Calculated properties

compound & space group & case & functional & largest local d moment surviving at long times in the paramagnet [μ_B] & largest instantaneous d-electron local moment [μ_B] & mass enhancement factor \\
\hline
CaRhAl₄Si₂ & P4/mmm, #123 & in the unit cell of SrRhAl₄Si₂ & PBEsol+DMFT & 0.041 & 1.071 & 1.005 \\